Simulation summary

DFT-PBE gives CoMo in P-6m2 a unit cell volume of 26.52 Å³ and a number of formula units Z of 1. DFT-PBEsol gives Cs$_{2}$InCl$_{5}$ in I4mm a unit-cell volume (Z = 2) of 562.2 Å³ and a volume per atom of 35.14 Å³. r²SCAN+rVV10 gives Ga$_{2}$Al$_{4}$Sb$_{3}$As$_{3}$ in P$\bar{4}$m2 a volume of the unit cell (Z = 1) of 306.8 Å³ and a volume per atom of 25.57 Å³. DFT-PBEsol predicts that Y$_{6}$Si$_{3}$TeS$_{2}$ in C2/m has a cell volume (24 atoms) of 562.5 Å³ and a volume per atom of 23.44 Å³. DFT-r2SCAN predicts that Nd$_{2}$Ti$_{2}$O$_{7}$ in Fd$\bar{3}$m has a unit cell volume (88 atoms) of 1101 Å³. BEEF-vdW gives MoCo$_{3}$SiGe$_{3}$ in P1 a unit-cell volume (8 atoms) of 105.9 Å³ and a volume per atom of 13.24 Å³. DFT-r2SCAN gives Hf$_{3}$Ti$_{4}$N$_{7}$ in Immm a unit-cell volume (28 atoms) of 293.5 Å³. DFT-r2SCAN gives CaYMnNbO$_{6}$ in Pc a unit cell volume of 243.2 Å³ and a number of formula units Z of 2. PBE+D3(BJ) gives vacancy-ordered double perovskite Cs2SnBr6 in Fm-3m a volume of the conventional unit cell of 1292 Å³, a number of formula units Z of 4 and a volume per atom of 35.89 Å³. MACE-MPA-0 (machine-learned potential) predicts that CaNiGa$_{6}$ in P4/mmm has a cell volume (Z = 1) of 147.8 Å³. PET-OMAD-S (machine-learned potential) predicts that In3NPAs in P3m1 has a unit cell volume of 136.5 Å³, a number of atoms in the cell of 6 and a volume per atom of 22.75 Å³. DFT-HSE06 predicts that ordered Cd$_{0.5}$Hg$_{0.25}$Zn$_{0.25}$S in Cm has a unit-cell volume (16 atoms) of 386.4 Å³ and a volume per atom of 24.15 Å³. DFT-r2SCAN gives MgCu$_{4}$P$_{3}$ in P4/mmm a cell volume of 112.9 Å³ and a number of atoms in the cell of 8. DFT-PBEsol predicts that Mo$_{2}$AlSb$_{3}$ in P$\bar{4}$m2 has a cell volume of 114.8 Å³ and a number of formula units Z of 1. rMS-RPBEl gives CoNiCu in P3m1 a cell volume V of 33.00 Å³ and a number of formula units Z of 1. MACE-MPA-0 (machine-learned potential) gives Ca$_{2}$TiSnO$_{6}$ in P4/mmm a volume of the unit cell (Z = 1) of 126.1 Å³ and a volume per atom of 12.61 Å³. rev-vdW-DF2 gives LaRuSi$_{3}$ in I4mm a unit-cell volume of 181.2 Å³ and a number of atoms in the cell of 10. DFT-r2SCAN predicts that BaAl$_{2}$HfO$_{6}$ in C2/c has a volume of the unit cell (80 atoms) of 1122 Å³ and a volume per atom of 14.02 Å³. MACE-MPA-0 (machine-learned potential) predicts that ZnCuRh$_{4}$O$_{8}$ in F$\bar{4}$3m has a cell volume V of 643.7 Å³ and a number of atoms in the cell of 56. DFT-PBE gives TiTa2NbO8 in C2/m a cell volume V of 282.0 Å³ and a number of atoms in the cell of 24. DFT-r2SCAN gives BeSn2Si2O7 in P-421m a cell volume of 366.0 Å³, a number of atoms in the cell of 24 and a volume per atom of 15.25 Å³. DFT-PBEsol gives monoclinic AgCNS (remark: doubtful: it relaxed to a cell whose proportions differ from the given one's by over 8%) a volume of the conventional unit cell (Z = 8) of 552.4 Å³ and a volume per atom of 17.26 Å³. HSE12s predicts that ZrVSb in I4/mmm has a conventional cell volume of 228.8 Å³ and a number of atoms in the cell of 12. r²SCAN+rVV10 gives LaYO$_{3}$ in Imma a unit cell volume of 306.5 Å³ and a number of formula units Z of 4.